First-principles data

1. Ca4Se3 (R-3m): r²SCAN cell volume V (hexagonal axes, 21 atoms) 608.9 Å³
2. FeCoB (Ima2): PET-OMat-S (machine-learned potential) cell volume V 106.5 Å³, number of formula units Z 4
3. CaAg5In (Pnma): r²SCAN cell volume V 574.6 Å³, number of formula units Z 4
4. ZnIn2Se2S2 (Cmm2): GGA-PBEsol cell volume V 349.6 Å³, number of formula units Z 2
5. TaVN2 (P-6): MACE-MPA-0 (machine-learned potential) cell volume V 125.7 Å³, number of formula units Z 3
6. VW2N3 (R32): LAK cell volume V (hexagonal axes, Z = 3) 176.9 Å³
7. Ta3Nb5Pt2 (Amm2): GGA-PBEsol cell volume V 339.8 Å³, number of formula units Z 2
8. NbMo (Cmmm): GGA-PBEsol cell volume V 65.46 Å³, number of atoms in the cell 4
9. Ni3AuSn2 (P6_3/mmc): GGA-PBEsol cell volume V (Z = 2) 194.7 Å³
10. omega-Ti: r²SCAN cell volume V 51.04 Å³, number of atoms in the cell 3
11. Mg5CdS6 (C2/m): r²SCAN cell volume V (Z = 2) 434.9 Å³, volume per atom 18.12 Å³
12. KYP2O6 (C2/c): r²SCAN cell volume V 682.8 Å³, number of formula units Z 4, volume per atom 17.07 Å³
13. In4Al3P6As (R3m): r2SCAN+D3(BJ)-ATM cell volume V (hexagonal axes) 988.9 Å³, number of formula units Z 3
14. CuAu-ordered GaAlN2: GGA-PBEsol cell volume V 43.68 Å³, number of formula units Z 1
15. PdNiSi (P-62m): PET-OMat-S (machine-learned potential) cell volume V 114.6 Å³, number of formula units Z 3
16. PdCl2 (P2_1/c): r2SCAN+rVV10 cell volume V 408.6 Å³, number of formula units Z 6
17. PdSe (F-43m): GGA-PBEsol cell volume V 176.0 Å³, number of atoms in the cell 8
18. α-KHF2 (I4/mcm): r²SCAN cell volume V 212.0 Å³, number of formula units Z 4, volume per atom 13.25 Å³
19. In2S5 (C2/m): PET-MAD-S 1.6+D3(BJ) (machine-learned potential) cell volume V (Z = 2) 327.9 Å³
20. Al2YN3 (Immm): r²SCAN cell volume V 127.4 Å³, number of formula units Z 2
21. rocksalt YN (Fm-3m): MS2 cell volume V 116.6 Å³, number of formula units Z 4, volume per atom 14.57 Å³
22. TiIr (Cmmm): r²SCAN cell volume V (Z = 4) 118.7 Å³
23. CaInVF6 (P312): HSE06 cell volume V (Z = 1) 165.3 Å³, volume per atom 18.37 Å³
24. InGaPAs (P222_1): r2SCAN0 cell volume V 189.8 Å³, number of atoms in the cell 8, volume per atom 23.72 Å³
25. Cd7HgS6Se2 (P3m1): r²SCAN cell volume V (16 atoms) 422.3 Å³
26. SrCa3Sn2O8 (Amm2): r²SCAN cell volume V 393.9 Å³, number of formula units Z 2
27. Na2La3PS4 (R-3m): r²SCAN cell volume V (hexagonal axes, Z = 3) 799.2 Å³
28. MgPd3 (Pmmn): PET-MAD-S 1.6 (machine-learned potential) cell volume V 122.2 Å³, number of formula units Z 2, volume per atom 15.27 Å³
29. Al4SbAs2P (P-42m): GFN1-xTB (tight binding) cell volume V 178.9 Å³, number of formula units Z 1
30. AuInSe2 (I4/mcm): r²SCAN cell volume V (Z = 4) 376.0 Å³
31. GeWS2Se2 (Cm): rVV10 cell volume V 271.6 Å³, number of atoms in the cell 12
32. CsKNa2Te2 (P4mm): r²SCAN cell volume V 229.4 Å³, number of formula units Z 1